Computed values

| formula | space group | functional | result |
|---|---|---|---|
| ZrTi3O8 | Cm | SevenNet-l3i5 (machine-learned potential) | unit cell volume 312.6 Å³; number of formula units Z 2 |
| Sr<sub>3</sub>Au<sub>2</sub>Ge<sub>2</sub> | C2/m | PBEsol | cell volume (Z = 2) 381.0 Å³ |
| Ge<sub>4</sub>CSi<sub>3</sub> | P3m1 | GFN1-xTB (tight binding) | cell volume V 162.5 Å³; number of formula units Z 1 |
| PtAlSe | P21/c | r2SCAN | volume of the unit cell 224.6 Å³; number of atoms in the cell 12 |